Simulation summary

compound & symmetry & functional & result \\
\hline
PtMn$_{3}$ & Pm$\bar{3}$m & DFT-PBE & volume of the conventional unit cell (Z = 1) 48.28 Å³ \\
HfTiCu & P4/nmm & DFT-r2SCAN & volume of the conventional unit cell 100.7 Å³; number of atoms in the cell 6; volume per atom 16.79 Å³ \\